Computed values

With r2SCAN, we obtain for largely disordered Ni3Hf on amorphous Al2O3 (remark: a learned potential made the glass; this method failed its lab check) an effective work function of 4.113 eV.
With r2SCAN, we obtain for TiV on top of ZrO2 (remark: a learned potential made the glass; this method failed a lab check: effective work function on HfO₂) an effective work function of 3.850 eV.